Simulation summary

* scheelite-type CaMoO₄, interstitial H atom (Hᵢ): r2SCAN with HSE06 band edges ZPL energy for hole capture by the 0 charge state 3.75 eV, reorganisation energy λ for hole capture by a centre of charge 0 0.91 eV, average vibrational quantum for hole capture by a center of charge 0 79 meV, lower bound on the electron–phonon coupling strength (Huang–Rhys S) for hole capture at defect charge 0 11.5, classical hole capture barrier (q = 0) 2.23 eV, PL band maximum ħω_max for radiative capture of a VBM hole in charge state 0 2.85 eV
* cubic Sc₂O₃, interstitial Sc (Scᵢ): r2SCAN with HSE06 band edges ZPL energy for hole capture by the +2 charge state 3.80 eV, reorganisation energy λ for hole capture by a centre of charge +2 0.88 eV, average vibrational quantum for hole capture by a center of charge +2 67 meV, lower bound on the electron–phonon coupling strength (Huang–Rhys S) for hole capture at defect charge +2 13.0, PL band maximum ħω_max for radiative capture of a VBM hole in charge state +2 2.92 eV
* LaSeF (space group P6₃/mmc), antisite Se on the F sublattice (SeF): r2SCAN with HSE06 band edges zero-phonon line for electron capture in charge state 0 1.36 eV, reorganisation energy λ for electron capture by a centre of charge 0 0.96 eV, average phonon energy for electron capture in charge state 0 22 meV, lower bound on the Huang–Rhys factor S for electron capture in charge state 0 43.6, classical barrier for nonradiative electron capture in the 0 charge state 0.04 eV
* TlAlSiO₄ (space group Pnma), Eu on the Tl site (EuTl): r2SCAN with HSE06 band edges (remark: further charges may be stable) zero-phonon line for electron capture in charge state +2 3.29 eV, reorganisation energy λ for electron capture by a centre of charge +2 0.78 eV, average phonon energy for electron capture in charge state +2 60 meV, lower bound on the Huang–Rhys factor S for electron capture in charge state +2 13.0, classical barrier for nonradiative electron capture in the +2 charge state 2.01 eV, vertical emission energy for radiative electron capture by the +2 state 2.50 eV
* X1 phase Y₂SiO₅, Cl on the O site (ClO), at (0.11, 0.12, 0.94) on a 4e lattice site: r2SCAN with HSE06 band edges (remark: further charges may be stable) ZPL energy for hole capture by the 0 charge state 5.52 eV, reorganisation energy λ for hole capture by a centre of charge 0 1.12 eV, average vibrational quantum for hole capture by a center of charge 0 56 meV, lower bound on the electron–phonon coupling strength (Huang–Rhys S) for hole capture at defect charge 0 19.9, classical hole capture barrier (q = 0) 4.31 eV, PL band maximum ħω_max for radiative capture of a VBM hole in charge state 0 4.40 eV
* BaSr₂AlO₄F (space group I4/mcm), N on the O site (NO): r2SCAN with HSE06 band edges zero-phonon line for electron capture in charge state 0 3.46 eV, reorganisation energy λ for electron capture by a centre of charge 0 1.06 eV, average phonon energy for electron capture in charge state 0 54 meV, lower bound on the Huang–Rhys factor S for electron capture in charge state 0 19.7, classical barrier for nonradiative electron capture in the 0 charge state 1.36 eV, vertical emission energy for radiative electron capture by the 0 state 2.40 eV
* AgMg2GaTe4 (space group I-42m), Si on Ga's site: r2SCAN+rVV10 with HSE06 band edges ZPL energy for hole capture by the 0 charge state 1.58 eV, reorganisation energy λ for hole capture by a centre of charge 0 0.30 eV, average vibrational quantum for hole capture by a center of charge 0 20 meV, lower bound on the electron–phonon coupling strength (Huang–Rhys S) for hole capture at defect charge 0 14.9, classical hole capture barrier (q = 0) 1.35 eV, PL band maximum ħω_max for radiative capture of a VBM hole in charge state 0 1.28 eV
* Cs(NH₃)NH₂ (space group Pnma), C on the N site (CN), Wyck. 4c, x/a = 0.49, y/b = 0.25, z/c = 0.74: r2SCAN with HSE06 band edges zero-phonon line for electron capture in charge state 0 2.02 eV, reorganisation energy λ for electron capture by a centre of charge 0 1.06 eV, average phonon energy for electron capture in charge state 0 58 meV, classical barrier for nonradiative electron capture in the 0 charge state 0.22 eV, vertical emission energy for radiative electron capture by the 0 state 0.96 eV, emission linewidth at room temperature for electron capture by the 0 charge state 0.65 eV
* alpha-SrAl₂O₄, Li on the Sr site (LiSr), Wyckoff site 2a, x = 0.2, y = 0, z = 0.03: r2SCAN with HSE06 band edges (remark: further charges may be stable) zero-phonon line for electron capture in charge state 0 4.28 eV, reorganisation energy λ for electron capture by a centre of charge 0 1.30 eV, average phonon energy for electron capture in charge state 0 66 meV, lower bound on the Huang–Rhys factor S for electron capture in charge state 0 19.6, classical barrier for nonradiative electron capture in the 0 charge state 1.71 eV, vertical emission energy for radiative electron capture by the 0 state 2.98 eV
* α-GeSe, Ga on the Ge site (GaGe): DD-RSH-CAM zero-phonon line for electron capture in charge state 0 0.86 eV, reorganisation energy λ for electron capture by a centre of charge 0 0.36 eV, average phonon energy for electron capture in charge state 0 20 meV, lower bound on the Huang–Rhys factor S for electron capture in charge state 0 17.7, classical barrier for nonradiative electron capture in the 0 charge state 0.18 eV, vertical emission energy for radiative electron capture by the 0 state 0.50 eV
* monoclinic Ba₂MgSi₂O₇, N on the O site (NO), at (0, 0.33, 0.25) on a 4e lattice site: r2SCAN with HSE06 band edges zero-phonon line for electron capture in charge state 0 3.87 eV, reorganisation energy λ for electron capture by a centre of charge 0 1.32 eV, average phonon energy for electron capture in charge state 0 74 meV, lower bound on the Huang–Rhys factor S for electron capture in charge state 0 18.0, vertical emission energy for radiative electron capture by the 0 state 2.55 eV
* Ba₃As₂P₄O₁₆ (space group C2/c), N on the O site (NO), Wyckoff site 8f, x = 0.16, y = 0.43, z = 0.34: r2SCAN with HSE06 band edges zero-phonon line for electron capture in charge state 0 4.33 eV, reorganisation energy λ for electron capture by a centre of charge 0 1.18 eV, average phonon energy for electron capture in charge state 0 76 meV, lower bound on the Huang–Rhys factor S for electron capture in charge state 0 15.4, classical barrier for nonradiative electron capture in the 0 charge state 2.11 eV, vertical emission energy for radiative electron capture by the 0 state 3.15 eV
* 4H-SiC (space group P6₃mc), Ni on the C site (NiC), Wyckoff site 2a, x = 0, y = 0, z = 0.19: r2SCAN with HSE06 band edges zero-phonon line for electron capture in charge state +2 1.61 eV, reorganisation energy λ for electron capture by a centre of charge +2 0.68 eV, average phonon energy for electron capture in charge state +2 46 meV, classical barrier for nonradiative electron capture in the +2 charge state 0.32 eV, vertical emission energy for radiative electron capture by the +2 state 0.94 eV, emission linewidth at room temperature for electron capture by the +2 charge state 0.49 eV
* lutetium titanium oxide (Lu₂Ti₄O₁₁) (space group C2/c), interstitial Lu (Luᵢ): r2SCAN with HSE06 band edges (remark: further charges may be stable) ZPL energy for hole capture by the +2 charge state 3.69 eV, reorganisation energy λ for hole capture by a centre of charge +2 0.68 eV, average vibrational quantum for hole capture by a center of charge +2 76 meV, lower bound on the electron–phonon coupling strength (Huang–Rhys S) for hole capture at defect charge +2 9.0, classical hole capture barrier (q = +2) 3.29 eV, PL band maximum ħω_max for radiative capture of a VBM hole in charge state +2 3.00 eV
* Rb2Cu2TiS4 (space group P42/mcm), Co on Cu's site: r2SCAN with HSE06 band edges (remark: further charges may be stable) zero-phonon line for electron capture in charge state +1 1.82 eV, reorganisation energy λ for electron capture by a centre of charge +1 0.25 eV, average phonon energy for electron capture in charge state +1 31 meV, lower bound on the Huang–Rhys factor S for electron capture in charge state +1 8.2, classical barrier for nonradiative electron capture in the +1 charge state 2.41 eV, vertical emission energy for radiative electron capture by the +1 state 1.56 eV
* ScIn(BO₃)₂ (space group R3̄), Sn on the In site (SnIn): r2SCAN with HSE06 band edges ZPL energy for hole capture by the -1 charge state 3.98 eV, average vibrational quantum for hole capture by a center of charge -1 66 meV, PL band maximum ħω_max for radiative capture of a VBM hole in charge state -1 2.64 eV
* β-Li₃PO₄ (space group Pmn2₁), O monovacancy (VO), Wyckoff site 2a, x = 0, y = 0.82, z = 0.83: r2SCAN with HSE06 band edges (remark: further charges may be stable) zero-phonon line for electron capture in charge state +1 5.30 eV, reorganisation energy λ for electron capture by a centre of charge +1 1.77 eV, average phonon energy for electron capture in charge state +1 81 meV, lower bound on the Huang–Rhys factor S for electron capture in charge state +1 21.9, classical barrier for nonradiative electron capture in the +1 charge state 1.76 eV, vertical emission energy for radiative electron capture by the +1 state 3.53 eV
* lanthanum gallium oxide (La₃GaO₆) (space group Cmc2₁), Mg on the Ga site (MgGa): r2SCAN with HSE06 band edges zero-phonon line for electron capture in charge state 0 4.48 eV, reorganisation energy λ for electron capture by a centre of charge 0 1.20 eV, average phonon energy for electron capture in charge state 0 45 meV, lower bound on the Huang–Rhys factor S for electron capture in charge state 0 26.9, classical barrier for nonradiative electron capture in the 0 charge state 2.24 eV, vertical emission energy for radiative electron capture by the 0 state 3.28 eV
* Ba₂BN₂F (space group Pnma), Ba monovacancy (VBa), Wyck. 4c, x/a = 0.18, y/b = 0.25, z/c = 0.51: r2SCAN with HSE06 band edges zero-phonon line for electron capture in charge state -1 2.56 eV, reorganisation energy λ for electron capture by a centre of charge -1 0.65 eV, average phonon energy for electron capture in charge state -1 47 meV, lower bound on the Huang–Rhys factor S for electron capture in charge state -1 13.9, classical barrier for nonradiative electron capture in the -1 charge state 1.41 eV, vertical emission energy for radiative electron capture by the -1 state 1.92 eV
* calcium bismuth gallium oxide (Ca₂BiGaO₆) (space group P2₁/c), Ca monovacancy (VCa): r2SCAN with HSE06 band edges zero-phonon line for electron capture in charge state -1 1.38 eV, reorganisation energy λ for electron capture by a centre of charge -1 0.67 eV, average phonon energy for electron capture in charge state -1 48 meV, lower bound on the Huang–Rhys factor S for electron capture in charge state -1 14.0, classical barrier for nonradiative electron capture in the -1 charge state 0.19 eV, vertical emission energy for radiative electron capture by the -1 state 0.71 eV
* zinc blende GaP (space group F4̄3m), O on the P site (OP): HSE06 ZPL energy for hole capture by the 0 charge state 1.34 eV
* V₂O₃(SeO₃)₂ (space group P2₁/c), N on the O site (N_O), at (0.06, 0.54, 0.84) on a 4e lattice site: r2SCAN+rVV10 with HSE06 band edges (remark: further charges may be stable) ZPL energy for hole capture by the -1 charge state 1.88 eV, reorganisation energy λ for hole capture by a centre of charge -1 0.90 eV, average vibrational quantum for hole capture by a center of charge -1 59 meV, lower bound on the electron–phonon coupling strength (Huang–Rhys S) for hole capture at defect charge -1 15.3, classical hole capture barrier (q = -1) 0.27 eV, PL band maximum ħω_max for radiative capture of a VBM hole in charge state -1 0.98 eV
* β-PbO (space group Pbcm), Co on Pb's site: r2SCAN+rVV10 with HSE06 band edges ZPL energy for hole capture by the 0 charge state 1.62 eV, reorganisation energy λ for hole capture by a centre of charge 0 1.01 eV, average vibrational quantum for hole capture by a center of charge 0 48 meV, lower bound on the electron–phonon coupling strength (Huang–Rhys S) for hole capture at defect charge 0 21.0, classical hole capture barrier (q = 0) 0.09 eV, PL band maximum ħω_max for radiative capture of a VBM hole in charge state 0 0.61 eV
* SiSe₂ (space group P2₁/c), F on the Se site (FSe), at (0.01, 0.05, 0.75) on a 4e lattice site: r2SCAN+rVV10 with HSE06 band edges zero-phonon line for electron capture in charge state +1 2.02 eV, classical barrier for nonradiative electron capture in the +1 charge state 0.02 eV
* CuBSe2 (space group Pna21), Cr on Cu's site: r2SCAN with HSE06 band edges (remark: further charges may be stable) zero-phonon line for electron capture in charge state +1 1.93 eV, reorganisation energy λ for electron capture by a centre of charge +1 0.12 eV, average phonon energy for electron capture in charge state +1 34 meV, lower bound on the Huang–Rhys factor S for electron capture in charge state +1 3.6, classical barrier for nonradiative electron capture in the +1 charge state 6.72 eV, vertical emission energy for radiative electron capture by the +1 state 1.81 eV
* Cs₃Y(PO₄)₂ (space group P2₁), Cs monovacancy (VCs), Wyckoff site 2a, x = 0.01, y = 0, z = 0.3: r2SCAN with HSE06 band edges (remark: further charges may be stable) zero-phonon line for electron capture in charge state 0 4.73 eV, reorganisation energy λ for electron capture by a centre of charge 0 1.24 eV, average phonon energy for electron capture in charge state 0 74 meV, classical barrier for nonradiative electron capture in the 0 charge state 2.46 eV, vertical emission energy for radiative electron capture by the 0 state 3.49 eV, emission linewidth at room temperature for electron capture by the 0 charge state 0.76 eV
* V2WO8 (space group Cm), Si on V's site, site 2a at 0.38 0 0.21: r2SCAN with HSE06 band edges (remark: further charges may be stable) ZPL energy for hole capture by the -1 charge state 1.57 eV, classical hole capture barrier (q = -1) 0.12 eV
* columbite-type MgNb₂O₆, interstitial H atom (Hᵢ): DD-RSH-CAM ZPL energy for hole capture by the 0 charge state 4.71 eV, reorganisation energy λ for hole capture by a centre of charge 0 1.07 eV, average vibrational quantum for hole capture by a center of charge 0 90 meV, lower bound on the electron–phonon coupling strength (Huang–Rhys S) for hole capture at defect charge 0 11.9, classical hole capture barrier (q = 0) 3.09 eV, PL band maximum ħω_max for radiative capture of a VBM hole in charge state 0 3.64 eV
* CsK2Ho(PO4)2 (space group P-3m1), O vacancy, site 2d at 1/3 2/3 0.92: r2SCAN with HSE06 band edges (remark: further charges may be stable) zero-phonon line for electron capture in charge state +1 4.28 eV
* Bi₂WO₄(TeO₃)₂ (space group C2/c), Pb on the Bi site (PbBi): r2SCAN+rVV10 with HSE06 band edges (remark: further charges may be stable) zero-phonon line for electron capture in charge state 0 3.06 eV, reorganisation energy λ for electron capture by a centre of charge 0 0.71 eV, average phonon energy for electron capture in charge state 0 59 meV, lower bound on the Huang–Rhys factor S for electron capture in charge state 0 12.0, classical barrier for nonradiative electron capture in the 0 charge state 1.96 eV, vertical emission energy for radiative electron capture by the 0 state 2.36 eV
* hexagonal delafossite YCuO₂, Cu monovacancy (VCu): r2SCAN with HSE06 band edges (remark: further charges may be stable) zero-phonon line for electron capture in charge state 0 3.37 eV, reorganisation energy λ for electron capture by a centre of charge 0 0.52 eV, average phonon energy for electron capture in charge state 0 60 meV, lower bound on the Huang–Rhys factor S for electron capture in charge state 0 8.8, classical barrier for nonradiative electron capture in the 0 charge state 3.85 eV, vertical emission energy for radiative electron capture by the 0 state 2.84 eV
* scheelite-type SrZnF₄, Y on the Sr site (YSr): r2SCAN with HSE06 band edges ZPL energy for hole capture by the 0 charge state 6.33 eV, reorganisation energy λ for hole capture by a centre of charge 0 2.62 eV, average vibrational quantum for hole capture by a center of charge 0 36 meV, lower bound on the electron–phonon coupling strength (Huang–Rhys S) for hole capture at defect charge 0 73.4, classical hole capture barrier (q = 0) 1.32 eV, PL band maximum ħω_max for radiative capture of a VBM hole in charge state 0 3.71 eV